Simulation summary

r²SCAN+rVV10 run on C₇H₁₂Cl₆N₆O₆ (C2) finished: compression modulus = 20 GPa
r2SCAN run on Tl₅Y₃ (Cmcm) finished: compression modulus = 60 GPa
EAM (force field) run on MoPt2Au2 (P-3m1) finished: compression modulus = 184 GPa
PET-OMat-S (machine-learned potential) run on ZnCd₅Te₄Se₂ (Cm) finished: compression modulus = 38 GPa
r2SCAN run on HoNiAl4 (Cmcm) finished: compression modulus = 102 GPa
r2SCAN run on BaP2O6 (P21/c) finished: compression modulus = 59 GPa
PBEsol run on Ru₄FeMnV₂ (I4/mmm) finished: compression modulus = 257 GPa
r2SCAN run on Ga₄Pd₂NiY (R3̄m) finished: compression modulus = 116 GPa
r2SCAN run on Zn₄AuIr₃ (I4/mmm) finished: compression modulus = 206 GPa
r²SCAN+U run on Mn₃FeP₄O₁₆ (Pm) finished: compression modulus = 53 GPa
LDA run on rock-salt YSb (Fm3̄m) finished: compression modulus = 73 GPa; vs measured: bulk modulus 66 GPa (NaCl type)
r2SCAN run on NbNaKOF₅ (P4/nmm) finished: compression modulus = 35 GPa
r2SCAN run on Pt₃Pd₃Mn₂ (Pmmm) finished: compression modulus = 191 GPa
r2SCAN run on In₂MgS₄ (Imma) finished: compression modulus = 74 GPa
r2SCAN run on Rh₉HfSc₂ (P4/mmm) finished: compression modulus = 215 GPa
PBEsol run on GaCr₃C₂ (P6₃/mmc) finished: compression modulus = 204 GPa
r2SCAN run on CuV4Se8 (F-43m) finished: compression modulus = 66 GPa
PBEsol run on Pd₂CaPGe (I4mm) finished: compression modulus = 112 GPa
r2SCAN run on Ir₅FeLa₄ (Pmna) finished: compression modulus = 119 GPa
r²SCAN+rVV10 run on BaMn2Se3 (Cmcm) finished: compression modulus = 48 GPa
LDA run on B₃N₂P (I4̄m2) finished: compression modulus = 280 GPa
r2SCAN run on CuZr₂N (Cmcm) finished: compression modulus = 166 GPa
r2SCAN run on In₂Ir₄Mg₂B (I4/mmm) finished: compression modulus = 169 GPa
r²SCAN+rVV10 run on MnHg₂Cs₃Cl₉ (R3̄m) finished: compression modulus = 22 GPa